Simulation summary

Calculations on Ti4Os7Si6 in Im-3m with GGA-PBE yield a volume of the conventional unit cell (34 atoms) of 493.7 Å³ and a volume per atom of 14.52 Å³.
Calculations on Mg2AlGeP in P21/m with GGA-PBEsol yield a unit cell volume of 197.7 Å³ and a number of atoms in the cell of 10.